At the r2SCAN+rVV10 level, Bi₂MnSe₄ (C2/m) shows a C11 of 67.8 GPa, a C12 of 30.5 GPa, a C13 of 22.3 GPa, a C22 of 85.9 GPa, a C23 of 20.8 GPa and a C33 of 48.6 GPa.
At the r²SCAN level, AlTaO₄ (I4₁/a) shows a C11 of 517 GPa, a C12 of 187 GPa, a C13 of 153 GPa, a C33 of 348 GPa, a C44 of 65.7 GPa and a C66 of 49.7 GPa.
According to r²SCAN, Na2Ba2SrAl4F20 (P21/c) has a C11 of 107 GPa, a C12 of 45.6 GPa, a C13 of 40.4 GPa, a C22 of 116 GPa, a C23 of 42.2 GPa and a C33 of 128 GPa.
According to r2SCAN+rVV10, K3AlP2 (P-1) has a C45 of 0.1 GPa, a C46 of -1.3 GPa and a C56 of 2.7 GPa.
At the r²SCAN level, V4PdPt5 (P4/mmm) shows a C11 of 450 GPa, a C12 of 57.0 GPa, a C13 of 149 GPa, a C33 of 368 GPa, a C44 of 126 GPa and a C66 of 55.9 GPa.
At the r²SCAN level, Zr₆TiPd (I4/mmm) shows a C11 of 147 GPa, a C12 of 83.8 GPa, a C13 of 83.5 GPa, a C33 of 115 GPa, a C44 of 51.3 GPa and a C66 of 49.4 GPa.
At the r²SCAN level, Sr₃NbO₆ (P2₁/c) shows a C46 of -5.5 GPa.
According to r²SCAN, AuCu3-type YTl₃ (Pm3̄m) has a C11 of 71.5 GPa, a C12 of 46.0 GPa and a C44 of 20.8 GPa.
At the r²SCAN level, Sc₆Se₂S (P2₁/c) shows a C11 of 120 GPa, a C12 of 51.3 GPa, a C13 of 39.0 GPa, a C22 of 150 GPa, a C23 of 55.1 GPa and a C33 of 138 GPa.
At the r²SCAN level, La4Ir3Ga (Pmm2) shows a C44 of 29.7 GPa, a C55 of 12.5 GPa and a C66 of 21.1 GPa.
At the r²SCAN level, Zr5Ga3 (P63/mcm) shows a C11 of 226 GPa, a C12 of 81.4 GPa, a C13 of 55.2 GPa, a C33 of 191 GPa and a C44 of 69.6 GPa.
At the r2SCAN+U level, hureaulite (Mn₅(HPO₄)₂(PO₄)₂·4H₂O) shows a C44 of 48.4 GPa, a C55 of 39.7 GPa, a C66 of 37.1 GPa, a C15 of 10.8 GPa, a C25 of -7.6 GPa and a C35 of 4.1 GPa.
At the r²SCAN level, Y₅PtAg₄ (P4/mmm) shows a C11 of 119 GPa, a C12 of 60.1 GPa, a C13 of 61.4 GPa, a C33 of 112 GPa, a C44 of 33.4 GPa and a C66 of 33.3 GPa.
At the r²SCAN level, body-centered cubic V shows a C11 of 280 GPa and a C44 of 16.3 GPa. Experimentally, it has a C11 of 229 GPa (bcc) and a C44 of 43 GPa (single crystal, 300 K).
According to r²SCAN, Ca₃Rh₈B₆ (Fmmm) has a C11 of 340 GPa, a C12 of 102 GPa, a C13 of 104 GPa, a C22 of 277 GPa, a C23 of 123 GPa and a C33 of 379 GPa.
At the r²SCAN level, Ti₄Zn₅Ga (C2/m) shows a C11 of 206 GPa, a C12 of 85.4 GPa, a C13 of 44.8 GPa, a C22 of 165 GPa, a C23 of 88.6 GPa and a C33 of 200 GPa.